crystal & space group & theory & absorption cross section per particle volume (C_abs/V) for a small sphere immersed in water, 400 to 700 nm [μm²/μm³] & absorption cross section per particle volume (C_abs/V) for a small sphere immersed in water, 700 to 1350 nm [μm²/μm³] \\
\hline
Pd₆LaSi₄ & P6̄m2, #187 & r2SCAN & 18 & 6.4 \\
Bi₃CuTi₅ & P6₃/mcm, #193 & r2SCAN & 15 & 5.4 \\
AlZn₂Sr & Cmcm, #63 & r2SCAN & 14 & 6.1 \\
In₃Pt₄La₂ & Cmce, #64 & r2SCAN & 18 & 5.6 \\